Simulation summary

AlGaP2 (space group P21/m, no. 11), (001) surface, thickness t = 6.4 Å | r2SCAN meta-GGA | γ_surf 0.73 J/m^2
A15 Mo3Sn, (310) surface | r2SCAN meta-GGA | γ_surf 2.33 J/m^2